Calculated properties

Crystal	Space group	Case	Method	Remark	Result
Ag2NiSnF8	P2/m	-	r2SCAN+U	-	stiffness coefficient c11 26.5 GPa; stiffness coefficient c12 17.6 GPa; stiffness coefficient c13 32.6 GPa; stiffness coefficient c22 92.1 GPa; stiffness coefficient c23 24.1 GPa; stiffness coefficient c33 44.9 GPa
Li2YPuF8	I-4	-	r²SCAN	-	dNN(Li–F) 1.89 angstrom; dNN(Y–F) 2.25 angstrom; dNN(Pu–F) 2.36 angstrom
tetragonal magnesium orthogermanate	I41/amd	substitutional Ni impurity at the Mg site (Ni_Mg), 1 of 8 replaced	MS-B86bl	doubtful: it includes the strain energy of another functional's geometry	substitution energy 3.64 eV
tetragonal La2MgRh4Ge3	P-4m2	-	r²SCAN	-	average La Bader charge 1.57 e; average Mg Bader charge 1.53 e; average Rh Bader charge -1.05 e; average Ge Bader charge -0.16 e